Simulation summary

Formula; Symmetry; Method; 3p-projected electron count per Al site in the occupied bands; Aluminum 3p band centre (filled states only, Fermi level at zero) [eV]; 4s-projected electron count per Ge site in the occupied bands; Germanium 4s band centre (filled states only, Fermi level at zero) [eV]; 4p-projected electron count per Ge site in the occupied bands; Germanium 4p band centre (filled states only, Fermi level at zero) [eV]
La₂Pd₄Al₃Ge; No. 115; r2SCAN meta-GGA; 2.0; -2.65; 1.4; -8.80; 2.8; -3.06